DFT results

formula  space group  method  result
Rb7KNa4Ce4F24  P1  r2SCAN+U  unit cell volume (40 atoms) 732.4 Å³
tetragonal C2CaCoOs  I-4m2  r²SCAN  volume of the conventional unit cell (Z = 2) 130.5 Å³
tetragonal AgCuHgS4Si  I-4  PET-OMAD-S+D3(BJ) (machine-learned potential)  conventional cell volume (Z = 2) 311.9 Å³
tetragonal Cu2LuSi2  I4/mmm  r2SCAN+rVV10  volume of the conventional unit cell 148.9 Å³; number of atoms in the cell 10; volume per atom 14.89 Å³
trigonal C3Ge3Si8Sn2  P3m1  PET-OMat-S (machine-learned potential)  volume of the conventional unit cell (16 atoms) 298.5 Å³
orthorhombic Ge2MoSi4Ti2  C222  PBEsol  unit-cell volume (Z = 2) 254.0 Å³; volume per atom 14.11 Å³
rhombohedral In4Se3  R-3m  vdW-DF3-opt1  unit cell volume (hexagonal axes) 542.7 Å³; number of formula units Z 3
rhombohedral Be2BiCl8Rb  R-3  r2SCAN+rVV10  unit-cell volume (hexagonal axes) 884.5 Å³; number of atoms in the cell 36
monoclinic Mn10Pb3Si3  Cm  r²SCAN  volume of the unit cell (Z = 2) 551.0 Å³; volume per atom 17.22 Å³
rhombohedral B3InSb4  R3m  r²SCAN  volume of the unit cell (hexagonal axes, Z = 3) 539.0 Å³; volume per atom 22.46 Å³
monoclinic CCaN2Si2  Cc  r²SCAN  cell volume 276.2 Å³; number of formula units Z 4
tetragonal SbSc4Te3  I4/mmm  r²SCAN  cell volume (Z = 2) 408.2 Å³; volume per atom 25.51 Å³
monoclinic CGe6Si8Sn  Cm  PBEsol  cell volume 651.7 Å³; number of atoms in the cell 32
Cr3AsO7  R3m  PBE+U  unit cell volume (hexagonal axes, Z = 3) 417.8 Å³
trigonal Ge7Sn  P3m1  GFN1-xTB (tight binding)  unit-cell volume 201.8 Å³; number of atoms in the cell 8
orthorhombic Al3Ga  Pmmm  r²SCAN  unit cell volume (4 atoms) 64.68 Å³; volume per atom 16.17 Å³